Simulation summary

DFT (r2SCAN) run on Sn3IrBa (space group I4mm) finished: PDOS(EF) of barium 5d orbitals per eV per atom of Ba = 0.24, PDOS(EF) of iridium 5d orbitals per eV per atom of Ir = 0.41, PDOS(EF) of tin 5s orbitals per eV per atom of Sn = 0.053, PDOS(EF) of tin 5p orbitals per eV per atom of Sn = 0.27
r²SCAN+rVV10 run on NiAg8 (space group I4/mmm), +1.5% biaxial strain parallel to (001) finished: density of states within about 0.2 eV of the Fermi energy = 0.309 states/eV per atom, strain energy = 1.763 meV per atom, half-trace of the in-plane stress tensor (compression negative) = 1.126 GPa
DFT (PBEsol) run on BeCd3SeTe3 (space group Amm2) finished: electron band mass = 0.09 m₀
hybrid DFT (HSE06) run on 2H-WSe2, Ir on the W site (IrW) finished: E_ZPL (electron capture, initial charge +1) = 0.83 eV, relaxation energy for electron capture in charge state +1 = 0.09 eV, mean phonon energy of the q → q − 1 electron-capture transition with q = +1 = 19 meV, Huang–Rhys factor S (lower bound, electron capture, q = +1) = 4.6, classical electron capture barrier ΔEb (initial charge +1) = 1.56 eV, free-to-bound emission peak (radiative electron capture, initial q = +1) = 0.74 eV
r²SCAN+rVV10 shifted to the HSE06 gap run on C22H32Cl2Cu2N6O10 (space group P-1) finished: refractive index at 589 nm in a direction 27° from the a axis = 1.61, n (λ = 589 nm, E at 51° to c) = 1.84, index of refraction at 44° to the b-axis for a wavelength of 589 nm = 1.94
DFT (r2SCAN) run on Ga16Co3Y4 (space group P4/mmm) finished: bulk modulus B0 = 97 GPa
DFT (r2SCAN) run on Ca2FeN2 (space group C2/m), at 600 K finished: κL along a in a single 100 nm grain = 3.5 W/m·K, lattice contribution to the thermal conductivity along b within one grain of size 100 nm = 3.7 W/m·K, intragrain lattice thermal conductivity along c for a grain size of 100 nm = 2.7 W/m·K
r²SCAN+rVV10 run on C22H30CuN4O14S2 (space group P-1) finished: μ_0M_s = 0.018 T
DFT (PBEsol) run on WZn3N4 (space group I-42m) finished: bulk modulus B0 = 162 GPa
DFT (r2SCAN) run on Eu2(CO3)2(C2O4)·2H2O (space group Amm2) finished: magnetic moment = 0.00 Bohr magnetons per atom
r²SCAN+U run on AgMnP2O8 (space group P-1) finished: onset of opposite-spin states below the top of the valence band = 0.16 eV, energy separation between the spin-up and spin-down conduction band minima = 2.82 eV
r²SCAN+U run on V3O5 (space group P2/c) finished: elastic constant C11 = 359 GPa, elastic constant C12 = 142 GPa, elastic constant C13 = 151 GPa, elastic constant C22 = 356 GPa, elastic constant C23 = 132 GPa, elastic constant C33 = 331 GPa